DFT results

Sc5HfAl3 (P63/mcm) | r2SCAN | average partial charge on scandium by Bader partitioning: 1.22 e | average partial charge on hafnium by Bader partitioning: 0.35 e | average partial charge on aluminum by Bader partitioning: -2.16 e
Hf₂TaIr (P4/mmm, no. 123) | r2SCAN | average partial charge on hafnium by Bader partitioning: 1.29 e | average partial charge on tantalum by Bader partitioning: -0.71 e | average partial charge on iridium by Bader partitioning: -1.87 e
Na₃MnTi₂Te₆ (C2/m, no. 12) | r2SCAN+rVV10 | average partial charge on sodium by Bader partitioning: 0.84 e | average partial charge on manganese by Bader partitioning: 1.02 e | average partial charge on titanium by Bader partitioning: 1.52 e | average partial charge on tellurium by Bader partitioning: -1.10 e
Ru₄Al₃B₂ (P4/mmm, no. 123) | r2SCAN | average partial charge on ruthenium by Bader partitioning: -1.28 e | average partial charge on aluminum by Bader partitioning: 1.97 e | average partial charge on boron by Bader partitioning: -0.40 e
NH₄Co(HCO₂)Cl₂ (C2/c, no. 15) | r2SCAN+U+rVV10 | average partial charge on nitrogen by Bader partitioning: -1.18 e | average partial charge on hydrogen by Bader partitioning: 0.42 e | average partial charge on cobalt by Bader partitioning: 1.35 e | average partial charge on carbon by Bader partitioning: 1.69 e | average partial charge on oxygen by Bader partitioning: -1.28 e | average partial charge on chlorine by Bader partitioning: -0.71 e
CsIn₃F₁₀ (Pmma, no. 51) | r2SCAN | average partial charge on cesium by Bader partitioning: 0.94 e | average partial charge on indium by Bader partitioning: 2.24 e | average partial charge on fluorine by Bader partitioning: -0.77 e
Zr₆Ir₇Al₁₆ (Fm-3m, no. 225) | r2SCAN | average partial charge on zirconium by Bader partitioning: 1.26 e | average partial charge on iridium by Bader partitioning: -4.89 e | average partial charge on aluminum by Bader partitioning: 1.67 e
RbNbOBr₂Cl₂ (C2, no. 5) | r2SCAN+rVV10 | average partial charge on rubidium by Bader partitioning: 0.86 e | average partial charge on niobium by Bader partitioning: 2.51 e | average partial charge on oxygen by Bader partitioning: -1.03 e | average partial charge on bromine by Bader partitioning: -0.56 e | average partial charge on chlorine by Bader partitioning: -0.61 e
Nb3WFe8 (P3m1) | r2SCAN | average partial charge on niobium by Bader partitioning: 0.91 e | average partial charge on tungsten by Bader partitioning: -0.09 e | average partial charge on iron by Bader partitioning: -0.33 e
C₈H₂₄Ge₄MnN₂S₁₀ (I-4, no. 82) | r2SCAN+rVV10 | average partial charge on nitrogen by Bader partitioning: -1.08 e | average partial charge on hydrogen by Bader partitioning: 0.08 e | average partial charge on manganese by Bader partitioning: 1.24 e | average partial charge on germanium by Bader partitioning: 1.42 e | average partial charge on carbon by Bader partitioning: 0.23 e | average partial charge on sulfur by Bader partitioning: -0.85 e
Y₂HgI₆ (P-31m, no. 162) | r2SCAN+rVV10 | average partial charge on yttrium by Bader partitioning: 1.97 e | average partial charge on mercury by Bader partitioning: -0.01 e | average partial charge on iodine by Bader partitioning: -0.65 e
ZrSbSe4 (C2/m) | r2SCAN+rVV10 | average partial charge on zirconium by Bader partitioning: 2.03 e | average partial charge on antimony by Bader partitioning: 1.15 e | average partial charge on selenium by Bader partitioning: -0.79 e
Sc₃Cu₄Ga₄ (Immm, no. 71) | r2SCAN | average partial charge on scandium by Bader partitioning: 1.56 e | average partial charge on copper by Bader partitioning: -0.49 e | average partial charge on gallium by Bader partitioning: -0.68 e